DFT results

We ran rev-vdW-DF2 on LiC2O2 [C2/m] and found that its magnetic moment is 0.00 μB/formula unit.